Simulation summary

Compound; Space group; System; Theory; Remark; Result
amorphous Ga40O60; -; nitrogen at an interstitial site (N_i), mean over sites; hybrid DFT (HSE06); "this method failed its lab check; a learned potential made the glass"; "(0/-3) defect level above the top of the valence band 2.86 eV; (0/-3) defect level below the bottom of the conduction band 0.88 eV; (+1/-3) defect level above the top of the valence band 2.71 eV; (+1/-3) defect level below the bottom of the conduction band 1.04 eV"
S3Tb2; Pnma; calcium substitutional on terbium (Ca_Tb), site 4c at 0.19 0.25 0.5; r2SCAN with HSE06 band edges; "further charges may be stable; 4f levels left out"; "(+1/-1) defect level above the top of the valence band 0.24 eV; (+1/-1) defect level below the bottom of the conduction band 1.08 eV"